r²SCAN with HSE06 band edges predicts that a substitutional nitrogen impurity at the selenium site in wurtz-kesterite Li2ZnSnSe4 (site 2a at 0.12 0.18 0.5, in the growth that favours it most) (remark: further charges may be stable) has a formation energy (charge +1, Fermi level at VBM) of 3.90 eV, a formation energy (charge 0, Fermi level at VBM) of 3.37 eV and a formation energy (charge -1, Fermi level at VBM) of 4.25 eV. r²SCAN gives Ag2 Sn1 Sr2 (space group P4/mbm) a principal EFG component Vzz at the Sr site of -1.34 ×10²¹ V/m², a Sr quadrupolar asymmetry parameter ηQ of 0.78, a magnitude of the Sr quadrupole coupling constant of 9.89 MHz, a highest Sr NQR frequency of 1.57 MHz, a principal EFG component Vzz at the Ag site of 10.7 ×10²¹ V/m² and an Ag quadrupolar asymmetry parameter ηQ of 0.05.